formula, functional, remark, energy of formation per atom [eV atom⁻¹]
melt-quenched amorphous Ge22Te15.6Se62.4, r2SCAN+D3, a learned potential made the glass, -0.095
melt-quenched amorphous Si0.65Al0.29Y0.06O1.327N0.332, r2SCAN meta-GGA, a learned potential made the glass, -2.561
amorphous Si89Sc11 oxide, r2SCAN meta-GGA, a learned potential made the glass, -2.978
amorphous Si67Y33 oxynitride with 29% N, r2SCAN meta-GGA, a learned potential made the glass, -2.620